Crystal & Symmetry & Method & Result \\
\hline
VO$_{2}$Te & C2/m & r²SCAN+U+rVV10 & elastic modulus c$_{44}$ 6.8 GPa; elastic modulus c$_{55}$ 1.4 GPa; elastic modulus c$_{66}$ 102 GPa; elastic modulus c$_{15}$ -0.5 GPa; elastic modulus c$_{25}$ 2.0 GPa; elastic modulus c$_{35}$ -0.2 GPa \\
Na(N$_{2}$H$_{4}$)$_{2}$(BH$_{4}$) & Cc & r2SCAN & elastic modulus c$_{44}$ 4.1 GPa; elastic modulus c$_{55}$ 5.2 GPa; elastic modulus c$_{66}$ 4.5 GPa; elastic modulus c$_{15}$ -3.2 GPa; elastic modulus c$_{25}$ -1.2 GPa; elastic modulus c$_{35}$ 0.7 GPa \\
Ba$_{3}$Sr$_{2}$Ga$_{2}$ & C2/m & r2SCAN & elastic modulus c$_{46}$ -0.1 GPa \\
CaYRh$_{2}$ & P4/mmm & r2SCAN & elastic modulus c$_{11}$ 147 GPa; elastic modulus c$_{12}$ 67.0 GPa; elastic modulus c$_{13}$ 61.0 GPa; elastic modulus c$_{33}$ 134 GPa; elastic modulus c$_{44}$ 34.4 GPa; elastic modulus c$_{66}$ 35.4 GPa \\